Computed values

We ran AM05 on CaGa2SiN4 in I-42m (at 3 GPa) and found that its average high-frequency dielectric constant is 5.747, its long-wavelength refractive index n_∞ averaged over polarisation directions is 2.397 and its refractive index difference n_e − n_o is -0.047. We ran r²SCAN on rhombohedral PbSnScLiO6 in R3 and found that its average high-frequency dielectric constant is 4.780, its long-wavelength refractive index n_∞ averaged over polarisation directions is 2.186 and its refractive index difference n_e − n_o is 0.029. We ran r²SCAN on LuNbS4 in I41/a (remark: doubtful) and found that its average high-frequency dielectric constant is 9.075 and its long-wavelength refractive index n_∞ averaged over polarisation directions is 3.013. We ran r2SCAN+D3(BJ)-ATM on orthorhombic HgZnAg2Cs2Se4 in C222 (remark: doubtful) and found that its average high-frequency dielectric constant is 6.601 and its long-wavelength refractive index n_∞ averaged over polarisation directions is 2.569. We ran EV93 on tetragonal Ag4NaCl5 in I4/mmm and found that its average high-frequency dielectric constant is 3.890, its long-wavelength refractive index n_∞ averaged over polarisation directions is 1.972 and its refractive index difference n_e − n_o is -0.026. When Ag2LiRhH6 in Fm-3m is calculated with r2SCAN+D3(BJ)-ATM, the average high-frequency dielectric constant is 6.300, the long-wavelength refractive index n_∞ averaged over polarisation directions is 2.510 and the refractive index difference n_e − n_o is 0.000. We ran SOGGA11 on hexagonal AgSr2LiP2 in P-6m2 (remark: doubtful) and found that its average high-frequency dielectric constant is 10.05 and its long-wavelength refractive index n_∞ averaged over polarisation directions is 3.171. We ran PBEsol on rhombohedral Ac3LiNa2Sb3H3 in R32 (remark: doubtful) and found that its average high-frequency dielectric constant is 11.83 and its long-wavelength refractive index n_∞ averaged over polarisation directions is 3.440. We ran HLE16 on Sr2ZnO2Br2 in C2/m (on the lattice of Sr2ZnO2I2) and found that its average high-frequency dielectric constant is 2.734 and its long-wavelength refractive index n_∞ averaged over polarisation directions is 1.653. When SrAlSnH in P3m1 is calculated with PBEsol (remark: doubtful), the average high-frequency dielectric constant is 15.19 and the long-wavelength refractive index n_∞ averaged over polarisation directions is 3.898. We ran PBEsol on monoclinic InRb2CsCl4 in P2/m and found that its average high-frequency dielectric constant is 2.919 and its long-wavelength refractive index n_∞ averaged over polarisation directions is 1.708. We ran AK13 on tetragonal GaInNa2Te4 in I-4 and found that its average high-frequency dielectric constant is 4.933 and its long-wavelength refractive index n_∞ averaged over polarisation directions is 2.221.